| Crystal | Symmetry | System | Functional | Result |
|---|---|---|---|---|
| Co1 Ga2 I8 | C2/m | - | r²SCAN+U+rVV10 | Neel temperature 2.1 K; mean field temperature 3.1 K; Curie Weiss temperature -4.0 K; magnon bandwidth 0.62 meV |
| Mg1 Pb1 S1 Se1 | P4/mmm | on the lattice of MgCdSSe | r2SCAN meta-GGA | lowest optical phonon at the zone centre (negative if imaginary) 76.42 cm⁻¹ |